Calculations on LiAgMg3Ge2S8 in P-4 with r2SCAN meta-GGA yield a net moment of 0.00 μB/formula unit.
Calculations on tetragonal CoTiVSi2 in I-4m2, #119 with GGA-PBE (remark: another spin order may be lower) yield a total spin moment per formula unit of 2.22 μB.
With r2SCAN+rVV10, we obtain for trigonal PdNiK4C4 in P-3m1, #164 a total spin moment of 0.00 μB per formula unit.
Calculations on tetragonal dimanganese phosphide (Mn2P) in P4/nmm, #129 with r2SCAN meta-GGA (remark: not the ground state) yield a magnetic moment of 5.13 μB per formula unit.
With r2SCAN meta-GGA, we obtain for CsHfReO6 in Imma a magnetic moment per formula unit of 0.00 μB.
Calculations on Co2NiPt in Pmm2 with r2SCAN meta-GGA yield a total spin moment of 5.1 μB/formula unit.
Calculations on monoclinic In9Sc in C2/m, #12 with r2SCAN meta-GGA yield a total magnetization per formula unit of 0.00 μB.
Calculations on triclinic Ge6Si6AsS26 in P1, #1 with r2SCANh yield a total spin moment of 0.00 μB per formula unit.
With HSE06 hybrid DFT, we obtain for Ca9La2O12 in P-3m1 a total spin moment of 0.00 μB per formula unit.
With r2SCAN+rVV10, we obtain for monoclinic Pt3Tl2Se2S2 in P2/m, #10 a magnetic moment of 0.00 μB/formula unit.
Calculations on cubic NbDySrBaO6 in F-43m, #216 with GGA-PBE (remark: other calculations of this phase find no net moment) yield a magnetic moment of 5.0 μB/formula unit.
With optB86b-vdW, we obtain for tetragonal MnNa2Ge2Se6 in I4/mcm, #140 (remark: in its own antiferromagnetic order) a total magnetic moment of 0.00 μB/formula unit.
With r2SCAN meta-GGA, we obtain for monoclinic MoNbO2 in Pm, #6 (remark: the magnetic order is undecided) a net magnetic moment of 0.66 μB/formula unit.
With r2SCAN meta-GGA, we obtain for Cr5Se8 in C2/m a magnetic moment of 14.00 μB per formula unit.
Calculations on orthorhombic Ti2GeSi3 in C2221, #20 with DFT-LDA yield a net magnetic moment of 0.00 μB/formula unit.
Calculations on tetragonal Al3Co4Mo in P4/mmm, #123 with vdW-DF-cx (remark: another spin order may be lower) yield a net magnetic moment of 3.03 μB per formula unit.
With r2SCAN meta-GGA, we obtain for Ag4TiTa3O12 in R-3 a net magnetic moment of 1.0 μB/formula unit.
With r2SCAN meta-GGA, we obtain for SnRhNb half-Heusler a total magnetic moment per formula unit of 0.00 μB.
With GGA-PBE, we obtain for trigonal InSbTe in P3m1, #156 a M_tot of 0.00 μB per formula unit.
Calculations on tetragonal Ga4In5Cs3 in I-4m2, #119 with r2SCAN+rVV10 yield a total magnetization per formula unit of 0.00 μB.
With GGA-PBEsol, we obtain for orthorhombic Cr3CN2 in Immm, #71 (remark: other calculations of this phase find no net moment) a magnetic moment per formula unit of 4.27 μB.
With r2SCAN meta-GGA, we obtain for tetragonal Sc3C4 in P4/mnc, #128 a total spin moment of 0.00 μB/formula unit.
With GGA-PBEsol, we obtain for hexagonal Co5Cu in P-62m, #189 (remark: another spin order may be lower) a total magnetic moment of 7.99 μB/formula unit.
With WC, we obtain for Bi2RuFeO6 in R3 (remark: another spin order may be lower) a net moment of 3.90 μB/formula unit.